AgCu8 (C2/m) was studied in PET-MAD-S 1.6 (machine-learned potential), where its volume of the conventional unit cell (18 atoms) equals 218.8 Å³.
Within r2SCAN+D4, HgBr2 (#36) is found to have a volume of the unit cell (12 atoms) of 393.7 Å³.
WMg3Ca2C4 (#164) was studied in r2SCANh, where its volume of the conventional unit cell equals 296.2 Å³, its number of formula units Z equals 2 and its volume per atom equals 14.81 Å³.
zinc-blende HgTe was studied in DFT (LDA), where its conventional cell volume equals 265.8 Å³ and its number of formula units Z equals 4.
BiGa6Ca3Sb2 (#12) was studied in HISS, where its conventional cell volume (24 atoms) equals 575.2 Å³.
Within r2SCAN+D4, AlBr3 (#14) is found to have a unit-cell volume of 531.0 Å³, a number of atoms in the cell of 16 and a volume per atom of 33.19 Å³.
Pt5KGe2 (#71) was studied in DFT (r2SCAN), where its volume of the conventional unit cell equals 283.7 Å³ and its number of formula units Z equals 2.
PdAcSi3 (#107) was studied in DFT (r2SCAN), where its volume of the unit cell equals 193.2 Å³ and its number of atoms in the cell equals 10.
Within DFT (r2SCAN), Au4Ca4Si3Ge (#146) is found to have a unit-cell volume (hexagonal axes) of 817.4 Å³ and a number of atoms in the cell of 36.
NiCuSi4 (#166) was studied in optPBE-vdW, where its unit cell volume (hexagonal axes) equals 262.8 Å³, its number of formula units Z equals 3 and its volume per atom equals 14.60 Å³.
Within BEEF-vdW, TiBaP2O8 (#164) is found to have a unit-cell volume of 175.6 Å³, a number of formula units Z of 1 and a volume per atom of 14.64 Å³.
Within DFT (PBEsol), Al4CoGd2Si2 (#139) is found to have a volume of the conventional unit cell (18 atoms) of 319.8 Å³.
Within DFT (PBEsol), D022 Pd3Nb (#139) is found to have a unit cell volume of 119.6 Å³ and a number of formula units Z of 2.
AgPd2V (#123) was studied in PET-OMAD-S (machine-learned potential), where its unit cell volume (Z = 1) equals 58.42 Å³.
Within r2SCANh, Zn2SrO3 (#36) is found to have a unit-cell volume (24 atoms) of 338.2 Å³.
SnSiO4 (#7) was studied in DFT (r2SCAN), where its cell volume V equals 210.5 Å³, its number of formula units Z equals 2 and its volume per atom equals 17.54 Å³.
Within DFT (PBE), Co10YSm (#47) is found to have a cell volume of 167.2 Å³ and a number of atoms in the cell of 12.
MoAs (P63/mmc) was studied in WC, where its unit cell volume (Z = 4) equals 129.4 Å³.
PdCl2 (#15) was studied in r2SCAN+rVV10, where its unit cell volume (12 atoms) equals 275.5 Å³.
SeS2 (C2) was studied in DFT (LDA), where its volume of the conventional unit cell (Z = 2) equals 128.9 Å³.
Within DFT (PBEsol), NiCo2Li3O6 (#12) is found to have a unit-cell volume (Z = 2) of 192.9 Å³.
CdCo2SnO6 (R3) was studied in DFT (PBEsol), where its unit-cell volume (hexagonal axes, 30 atoms) equals 313.8 Å³.
Within PET-OMat-S (machine-learned potential), In2AlSb2As (P3m1) is found to have a volume of the unit cell (12 atoms) of 384.7 Å³.
HfIrSn4 (P4/nbm) was studied in DFT (r2SCAN), where its unit cell volume (Z = 2) equals 263.9 Å³.
Within r2SCAN+rVV10, AlRbTe2 (#140) is found to have a unit cell volume (Z = 4) of 539.0 Å³ and a volume per atom of 33.69 Å³.
Within DFT (PBEsol), Hf2GeTiO8 (#21) is found to have a volume of the unit cell (Z = 2) of 298.7 Å³.
Within DFT (r2SCAN), Zr3N (#182) is found to have a volume of the conventional unit cell (8 atoms) of 146.5 Å³.
Within r2SCAN+rVV10, AuIrCa (#74) is found to have a cell volume of 228.0 Å³, a number of formula units Z of 4 and a volume per atom of 19.00 Å³.
Hg2SnMgS4 (#8) was studied in DFT (PBEsol), where its volume of the conventional unit cell (16 atoms) equals 369.4 Å³.
Within optB88-vdW, Sn4Ge3 (#12) is found to have a unit cell volume of 386.7 Å³ and a number of atoms in the cell of 14.
Within PET-MAD-S 1.6 (machine-learned potential), LiCuPt2 (#225) is found to have a conventional cell volume (16 atoms) of 210.5 Å³ and a volume per atom of 13.16 Å³.
Mo3Ti4 (#166) was studied in DFT (r2SCAN), where its cell volume V (hexagonal axes) equals 337.4 Å³ and its number of atoms in the cell equals 21.